DFT results

Task: estimate the HSE06+D3 result for Hg3ZrS2Cl6 (space group No. 14).
Answer: volume of the conventional unit cell (24 atoms) 614.2 Å³

Q: What does r2SCAN meta-GGA give for NaLiMg2Sb2O8 (space group No. 82)?
A: The volume of the conventional unit cell is 1310 Å³ and the number of formula units Z is 8.

Task: estimate the PET-OMat-S (machine-learned potential) result for B20 ruthenium monosilicide.
Answer: volume of the conventional unit cell 106.1 Å³ and number of atoms in the cell 8

Q: What does r2SCAN meta-GGA give for LuCCl (space group No. 12)?
A: The volume of the conventional unit cell (Z = 4) is 230.4 Å³ and the volume per atom is 19.20 Å³.

Task: estimate the SCAN+rVV10 result for FrCsPtH2 (space group P4/nmm).
Answer: volume of the conventional unit cell (Z = 2) 258.0 Å³

Q: What does r2SCAN meta-GGA give for Sr3Ta5O15 (space group P4/mbm)?
A: The volume of the conventional unit cell (46 atoms) is 613.2 Å³.

Q: What does GGA-PBEsol give for ordered Hf0.125Ti0.875N (space group No. 10)?
A: The volume of the conventional unit cell (16 atoms) is 153.4 Å³.

Q: What does PET-MAD-S 1.6+D3(BJ) (machine-learned potential) give for Cs2AgInI6 (space group No. 225)?
A: The volume of the conventional unit cell is 1628 Å³ and the number of atoms in the cell is 40.